Computed values

crystal, space group, method, "ε″ (interband, 0.5 eV)", "ε″ (interband, 0.75 eV)", "ε″ (interband, 1 eV)", "ε″ (interband, 1.25 eV)", "ε″ (interband, 1.5 eV)", "ε″ (interband, 2 eV)"
Y6AsTe5, No. 12, r2SCAN+rVV10, 66, 40, 20, 9.2, 5.5, 3.4